Computed values

monoclinic Ni₇Ga₃ (C2/m); r²SCAN; energy above the convex hull 12 meV/atom; energy of cohesion 4.41 eV/atom; density of states at the Fermi energy 0.49 per eV per atom; unenhanced Sommerfeld coefficient γ 11.6 mJ/(mol K²); mass per unit volume 9.16 g/cc
tetragonal CaNiRuSi₂ (I4̄m2); r²SCAN; energy above the convex hull 0.0 meV/atom; energy of cohesion 5.21 eV/atom; density of states at the Fermi energy 0.32 per eV per atom; unenhanced Sommerfeld coefficient γ 3.80 mJ/(mol K²); mass per unit volume 5.35 g/cc